NaInSi2O6 clinopyroxene, (001) face, 10.3 Å thick film by HSE06 -> surface energy γ 1.24 J m⁻²
MnNiRuSi (F-43m) by r²SCAN -> N_3d(E_F) of Mn in states/(eV·Mn atom) 0.17, N_3d(E_F) of Ni in states/(eV·Ni atom) 0.22, N_4d(E_F) of Ru in states/(eV·Ru atom) 0.52, N_3p(E_F) of Si in states/(eV·Si atom) 0.16